Simulation summary

1. orthorhombic CaIrAl in Pbcm: r2SCAN meta-GGA real part of the relative permittivity at 633 nm 0.71, optical dielectric constant (imaginary part, 633 nm) 18
2. orthorhombic SrNi5P2 in Immm: r2SCAN meta-GGA real part of the relative permittivity at 633 nm -3.2, optical dielectric constant (imaginary part, 633 nm) 15
3. LuAu3 in Pmmn: r2SCAN meta-GGA real part of the relative permittivity at 633 nm -9.2, optical dielectric constant (imaginary part, 633 nm) 16
4. tetragonal Ca2BN2 in I4/mmm: r2SCAN meta-GGA real part of the relative permittivity at 633 nm 0.57, optical dielectric constant (imaginary part, 633 nm) 3.6
5. Sc2Cu2Sn in P4/mbm: r2SCAN meta-GGA real part of the relative permittivity at 633 nm 4.3, optical dielectric constant (imaginary part, 633 nm) 20
6. tetragonal ZrPd6Ag in P4/mmm: r2SCAN meta-GGA real part of the relative permittivity at 633 nm 22, optical dielectric constant (imaginary part, 633 nm) 29
7. tetragonal MnSi2 in P4/mmm: r2SCAN meta-GGA real part of the relative permittivity at 633 nm 19, optical dielectric constant (imaginary part, 633 nm) 15
8. Ni3Pt4Al in I4/mmm: r2SCAN meta-GGA real part of the relative permittivity at 633 nm -9.9, optical dielectric constant (imaginary part, 633 nm) 24
9. orthorhombic MgIn8Ga2 in Cmmm: r2SCAN meta-GGA real part of the relative permittivity at 633 nm -41, optical dielectric constant (imaginary part, 633 nm) 17
10. orthorhombic La3HfN4 in Cmmm: r2SCAN meta-GGA real part of the relative permittivity at 633 nm 4.7, optical dielectric constant (imaginary part, 633 nm) 2.8
11. triclinic Zr6ZnO in P-1: r2SCAN meta-GGA real part of the relative permittivity at 633 nm 0.51, optical dielectric constant (imaginary part, 633 nm) 25
12. tetragonal Sr2Pd4Bi3As in P-4m2: r2SCAN meta-GGA real part of the relative permittivity at 633 nm -6.1, optical dielectric constant (imaginary part, 633 nm) 8.2
13. triclinic C24H24F6PS16 in P-1: r2SCAN+rVV10 real part of the relative permittivity at 633 nm 4.0, optical dielectric constant (imaginary part, 633 nm) 0.23
14. tetragonal Ti2Ni2Rh in P4/mbm: r2SCAN meta-GGA real part of the relative permittivity at 633 nm 9.1, optical dielectric constant (imaginary part, 633 nm) 22
15. tetragonal La2CuGa10 in I4/mmm: r2SCAN meta-GGA real part of the relative permittivity at 633 nm -5.2, optical dielectric constant (imaginary part, 633 nm) 32
16. monoclinic Nb3TeS in P21/m: r2SCAN meta-GGA real part of the relative permittivity at 633 nm 8.8, optical dielectric constant (imaginary part, 633 nm) 20
17. trigonal Ba3Pt2 in P-3m1: r2SCAN meta-GGA real part of the relative permittivity at 633 nm 3.4, optical dielectric constant (imaginary part, 633 nm) 4.7
18. tetragonal SrAu2GaSn in I-4m2: r2SCAN meta-GGA real part of the relative permittivity at 633 nm -14, optical dielectric constant (imaginary part, 633 nm) 13
19. tetragonal BaCu6Sn2 in P4/mmm: r2SCAN meta-GGA real part of the relative permittivity at 633 nm -10, optical dielectric constant (imaginary part, 633 nm) 17
20. orthorhombic MgPt4Al3 in Pmma: r2SCAN meta-GGA real part of the relative permittivity at 633 nm -10, optical dielectric constant (imaginary part, 633 nm) 14
21. tetragonal Sr2Mg4Sn3Ge in P-4m2: r2SCAN meta-GGA real part of the relative permittivity at 633 nm 13, optical dielectric constant (imaginary part, 633 nm) 12
22. orthorhombic Sc3ON2 in Immm: r2SCAN meta-GGA real part of the relative permittivity at 633 nm -1.4, optical dielectric constant (imaginary part, 633 nm) 0.71
23. trigonal Y2Cu2SnGe in P3m1: r2SCAN meta-GGA real part of the relative permittivity at 633 nm 11, optical dielectric constant (imaginary part, 633 nm) 42
24. rhombohedral DyNi12B6 in R-3m: r2SCAN meta-GGA real part of the relative permittivity at 633 nm -5.5, optical dielectric constant (imaginary part, 633 nm) 17
25. tetragonal Y2Ni4Ge3P in P4mm: r2SCAN meta-GGA real part of the relative permittivity at 633 nm 2.0, optical dielectric constant (imaginary part, 633 nm) 12
26. tetragonal Sc2MgTiO in P4/mmm: r2SCAN meta-GGA real part of the relative permittivity at 633 nm 0.53, optical dielectric constant (imaginary part, 633 nm) 15
27. DyFe4Al8 in I4/mmm: r2SCAN meta-GGA real part of the relative permittivity at 633 nm 0.03, optical dielectric constant (imaginary part, 633 nm) 18
28. orthorhombic Mg8IrSn2 in Immm: r2SCAN meta-GGA real part of the relative permittivity at 633 nm 3.4, optical dielectric constant (imaginary part, 633 nm) 36
29. Zr2PdH2 in I4/mmm: r2SCAN meta-GGA real part of the relative permittivity at 633 nm -4.0, optical dielectric constant (imaginary part, 633 nm) 9.2
30. monoclinic Ti4MoBi in C2/m: r2SCAN meta-GGA real part of the relative permittivity at 633 nm 4.4, optical dielectric constant (imaginary part, 633 nm) 25
31. orthorhombic BaSr3Ir in Cmcm: r2SCAN+rVV10 real part of the relative permittivity at 633 nm -1.9, optical dielectric constant (imaginary part, 633 nm) 9.2
32. orthorhombic Ca2Pd3Al9 in Cmcm: r2SCAN meta-GGA real part of the relative permittivity at 633 nm 8.3, optical dielectric constant (imaginary part, 633 nm) 33